{"formula": "In3GaSe3S", "sg": "Cm", "case": "+2% biaxial strain in the (100) plane", "xc": "rev-vdW-DF2", "volume per atom [A^3/atom]": 28}
{"formula": "Hf2V3Ir", "sg": "R-3m", "xc": "DFT (r2SCAN)", "volume per atom [A^3/atom]": 16}